Simulation summary

Within r²SCAN+rVV10, CsRe3S4Br2 [P21/c, monoclinic] is found to have a hole effective mass mh* at 4° from [100] of 2.1 m_e and a valence-band hole effective mass at an angle of 4° to the reciprocal axis c* of 22 m_e.
SrTb2Se4 [Pnma, orthorhombic] was studied in r²SCAN+rVV10, where its effective hole mass parallel to a equals 0.36 m_e, its hole effective mass along c equals 1.2 m_e and its hole effective mass along the b axis equals 2.0 m_e.
Fr2PoBr2Cl4 [I4/mmm] was studied in r²SCAN+rVV10, where its ab-plane hole mass equals 2.9 m_e and its hole effective mass along c equals 0.92 m_e.
Within r²SCAN+rVV10, PmCl3 [P63/mmc, hexagonal] is found to have an ab-plane hole mass of 1.2 m_e and a hole effective mass along c of 5.6 m_e.
LiRaFeF6 [P312, trigonal] was studied in r²SCAN+U, where its ab-plane hole mass equals 10 m_e and its hole effective mass along c equals 9.8 m_e.
Cs2UBr6Cl [R-3, rhombohedral] was studied in r²SCAN+U, where its ab-plane hole mass equals 11 m_e and its hole effective mass along c equals 18 m_e.
Ca2Y3NpN6 [C2/m, monoclinic] was studied in r2SCAN meta-GGA, where its hole effective mass at 13° from [101] equals 1.5 m_e, its hole effective mass along the b axis equals 3.6 m_e and its hole effective mass at 13° from [10−1] equals 9.1 m_e.
CsKCaF4 [I4mm, tetragonal] was studied in r2SCAN meta-GGA, where its ab-plane hole mass equals 16 m_e and its hole effective mass along c equals 8.6 m_e.
Within r²SCAN+rVV10, C4H16B5NO11 [P1, triclinic] is found to have a mh* (2° from c) of 5.4 m_e.
Within r²SCAN+rVV10, Be2Br3Cl [Cm] is found to have a hole effective mass along the b axis of 2.7 m_e, a mh* (8° from c) of 3.1 m_e and an effective hole mass along a direction tilted 8° from the normal to the b–c plane of 7.1 m_e.
Na3LaPu2Te6 [C2/m, monoclinic] was studied in r²SCAN+rVV10, where its hole effective mass mh* at 3° from [100] equals 0.25 m_e, its hole effective mass along the b axis equals 0.67 m_e and its valence-band hole effective mass at an angle of 3° to the reciprocal axis c* equals 2.0 m_e.
Na2USiO6 [P42/m, tetragonal] was studied in r2SCAN meta-GGA, where its ab-plane hole mass equals 4.5 m_e and its hole effective mass along c equals 1.7 m_e.
Within r²SCAN+U, La2NiPuO8 [P-1, triclinic] is found to have an effective hole mass at 24 degrees from the direction perpendicular to the a–c plane of 2.2 m_e, a mh* (15° from c) of 5.6 m_e and a hole effective mass mh* at 19° from [100] of 17 m_e.
Within r2SCAN meta-GGA, CePaO4 [R-3m, rhombohedral] is found to have an ab-plane hole mass of 16 m_e.
Within r²SCAN+rVV10, Tl3ThCl7 [Cm] is found to have a hole effective mass at 14° from [101] of 1.0 m_e, a hole effective mass at 2° from [10−1] of 2.9 m_e and a hole effective mass along the b axis of 4.5 m_e.
C16H13Br2NO [P21/m] was studied in r²SCAN+rVV10, where its hole effective mass along the b axis equals 1.9 m_e, its mh* (3° from c) equals 13 m_e and its effective hole mass along a direction tilted 3° from the normal to the b–c plane equals 44 m_e.